| Compound | Space group | Functional | Result |
|---|---|---|---|
| monoclinic Th3Bi2N2 | C2/m | r2SCAN+rVV10 | states at Fermi level with spin-orbit coupling 0.06 per eV per atom |
| tetragonal HfPt5As | P4/mmm | DFT-r2SCAN | states at Fermi level with spin-orbit coupling 0.40 per eV per atom |
| hexagonal BaGeSb | P-6m2 | r2SCAN+rVV10 | states at Fermi level with spin-orbit coupling 0.43 per eV per atom |
| tetragonal Ag2Au9Ga | P4/mmm | DFT-r2SCAN | states at Fermi level with spin-orbit coupling 0.29 per eV per atom |
| tetragonal TaVCrRu | P4mm | DFT-r2SCAN | states at Fermi level with spin-orbit coupling 0.32 per eV per atom; cohesive energy with spin-orbit coupling 5.67 eV/atom |
| triclinic Ir2Ga13 | P-1 | DFT-r2SCAN | states at Fermi level with spin-orbit coupling 0.22 per eV per atom |
| cubic LiCr5Te8 | F-43m | r2SCAN+rVV10 | states at Fermi level with spin-orbit coupling 0.21 per eV per atom |
| monoclinic Hf3Zr2N4 | C2/m | DFT-r2SCAN | states at Fermi level with spin-orbit coupling 0.33 per eV per atom; cohesive energy with spin-orbit coupling 7.10 eV/atom |
| orthorhombic PdPt2Zn8 | Immm | DFT-r2SCAN | states at Fermi level with spin-orbit coupling 0.26 per eV per atom |
| orthorhombic Ag2PuS3 | Immm | DFT-r2SCAN | states at Fermi level with spin-orbit coupling 0.51 per eV per atom |
| monoclinic W2CoNi6 | C2/m | DFT-r2SCAN | states at Fermi level with spin-orbit coupling 0.77 per eV per atom; cohesive energy with spin-orbit coupling 5.21 eV/atom |
| monoclinic Sr5Ag2Bi5 | C2/m | r2SCAN+rVV10 | states at Fermi level with spin-orbit coupling 0.35 per eV per atom |
| monoclinic CoPtSe4 | C2/m | r2SCAN+rVV10 | states at Fermi level with spin-orbit coupling 0.25 per eV per atom |
| Ta4GeC2 | Cmcm | DFT-r2SCAN | states at Fermi level with spin-orbit coupling 0.34 per eV per atom |
| monoclinic In2Hf3Se6 | C2/m | r2SCAN+rVV10 | states at Fermi level with spin-orbit coupling 0.36 per eV per atom |
| monoclinic MnI3 (manganese triiodide) | C2/m | r2SCAN+U+rVV10 | states at Fermi level with spin-orbit coupling 0.81 per eV per atom |